Compound & Space group & Theory & Result \\
\hline
VO & R3m & r²SCAN+U+rVV10 & magnetisation 0.00 T \\
triclinic VBrCl$_{2}$ & P$\bar{1}$ & r²SCAN+U & magnetisation 0.00 T; lead of parallel spins over the best other order -1 meV per magnetic atom \\